DFT results

Li3PSe4 (I-42m) was studied in DFT (PBEsol), where its reciprocal of the direction-averaged inverse hole effective mass equals 0.915 m₀, its modulus of rigidity (Hill average) equals 8.30 GPa, its VRH Young's modulus equals 22.71 GPa, its elastic stiffness constant C11 equals 40.98 GPa and its elastic stiffness constant C12 equals 23.12 GPa.
Sr7Ru8O24 (P4/mmm, No. 123) was studied in DFT (r2SCAN), where its theoretical density equals 6.27 g cm⁻³, its energy above the lowest-energy combination of other phases equals 20 meV per atom, its crystal binding energy relative to isolated atoms equals 5.31 eV per atom and its Fermi-level density of states equals 0.13 per eV per atom.